DFT results

Q: What does MACE-MPA-0 (machine-learned potential) give for Pd7PtGe4Si4 in Cm, monoclinic (far pair)?
A: The defect pairing energy (negative when pairing is favourable) is -0.172 eV.

Q: What does HSEsol give for Fe7PdB4 in Immm (close pair) (remark: doubtful: it includes the strain energy of another functional's geometry)?
A: The defect pairing energy (negative when pairing is favourable) is 0.127 eV.

Task: estimate the PET-OMat-S (machine-learned potential) result for Mg6FePd5In2 in C2/m, monoclinic (far pair).
Answer: defect pairing energy (negative when pairing is favourable) 0.029 eV

Task: estimate the AM05 result for Mg5NiRh5P in C2/m (close pair) (remark: doubtful: it includes the strain energy of another functional's geometry).
Answer: defect pairing energy (negative when pairing is favourable) 0.095 eV